Simulation summary

We ran r²SCAN on Ca$_2$LaAu$_6$ in P6/mmm, hexagonal and found that its bulk resistivity times mean free path along the axis where the product is largest is 20.4 ×10⁻¹⁶ Ω m².

We ran r²SCAN on Ca2YPt2 in P4/mbm and found that its bulk resistivity times mean free path along the axis where the product is largest is 25.9 ×10⁻¹⁶ Ω m².

When YCuAl in P$\bar{6}$2m, hexagonal is calculated with r²SCAN, the bulk resistivity times mean free path along the axis where the product is largest is 18.2 ×10⁻¹⁶ Ω m².

When Ag$_2$In$_6$Sn in C2/m, monoclinic is calculated with r²SCAN, the bulk resistivity times mean free path along the axis where the product is largest is 14.7 ×10⁻¹⁶ Ω m².

We ran r²SCAN on Zr3Zn2Al4 in C2/m and found that its bulk resistivity times mean free path along the axis where the product is largest is 41.4 ×10⁻¹⁶ Ω m².

When Pd8Si2Se in C2/m is calculated with r²SCAN, the bulk resistivity times mean free path along the axis where the product is largest is 24.6 ×10⁻¹⁶ Ω m².

When YMg$_2$Cu$_2$ in I4/mmm, tetragonal is calculated with r²SCAN, the bulk resistivity times mean free path along the axis where the product is largest is 10.6 ×10⁻¹⁶ Ω m².

When Sr$_2$GaBiSb in Pmmn, orthorhombic is calculated with r²SCAN+rVV10, the bulk resistivity times mean free path along the axis where the product is largest is 282 ×10⁻¹⁶ Ω m².

When Sc$_3$Re$_2$Si$_4$ in C2/c, monoclinic is calculated with r²SCAN, the bulk resistivity times mean free path along the axis where the product is largest is 59.3 ×10⁻¹⁶ Ω m².

We ran r²SCAN on Sr$_2$Zn$_3$ in Cmcm, orthorhombic and found that its bulk resistivity times mean free path along the axis where the product is largest is 22.6 ×10⁻¹⁶ Ω m².

When NiRh3 in P4/mmm is calculated with r²SCAN, the bulk resistivity times mean free path along the axis where the product is largest is 9.39 ×10⁻¹⁶ Ω m².

We ran r²SCAN on Sc$_3$Bi in I4/mmm, tetragonal and found that its bulk resistivity times mean free path along the axis where the product is largest is 42.8 ×10⁻¹⁶ Ω m² and its transport spin polarization is 26 %.

When HoRuB$_2$ in Pnma, orthorhombic is calculated with r²SCAN, the bulk resistivity times mean free path along the axis where the product is largest is 23.3 ×10⁻¹⁶ Ω m².

When Ir2Ge5 in C2/c is calculated with r²SCAN, the bulk resistivity times mean free path along the axis where the product is largest is 29.6 ×10⁻¹⁶ Ω m².

We ran r²SCAN on Ni$_4$CuZn$_7$ in P$\bar{1}$, triclinic and found that its bulk resistivity times mean free path along the axis where the product is largest is 12.4 ×10⁻¹⁶ Ω m².

We ran r²SCAN on SrRh$_2$GeP in I4mm, tetragonal and found that its bulk resistivity times mean free path along the axis where the product is largest is 21.8 ×10⁻¹⁶ Ω m².